Q: What does r2SCAN+rVV10 give for P63/mmc Zn(0001) on P-3m1 La2O3(0001)?
A: The shortest interfacial contact distance is 2.13 Å and the interface dipole potential is 1.22 eV.

Task: estimate the r2SCAN+rVV10 result for PtK2S15 in Cc, #9.
Answer: K 3p orbital occupancy per atom 6.0, centre of gravity of the occupied K 3p states with respect to the top of the valence band -13.55 eV, Pt 5d orbital occupancy per atom 8.5, centre of gravity of the occupied Pt 5d states with respect to the top of the valence band -3.54 eV, S 3p orbital occupancy per atom 4.2 and centre of gravity of the occupied S 3p states with respect to the top of the valence band -3.36 eV